| formula | symmetry | functional | volume of the conventional unit cell (hexagonal axes) [Å³] | number of atoms in the cell |
|---|---|---|---|---|
| NaRhS2 | R-3m | r2SCAN+D3(BJ)-ATM | 208.3 | 12 |